[PBEsol] PdAg (P-6m2): cell volume V = 31.02 Å³, number of formula units Z = 1, volume per atom = 15.51 Å³
[LDA] ScNiAs (F-43m): cell volume V = 185.4 Å³, number of atoms in the cell = 12
[r2SCAN+rVV10] Ba2CuO2At (Pmmn): cell volume = 359.2 Å³, number of formula units Z = 2, volume per atom = 29.93 Å³
[LDA] Al3P2As (I-4m2): conventional cell volume = 251.2 Å³, number of atoms in the cell = 12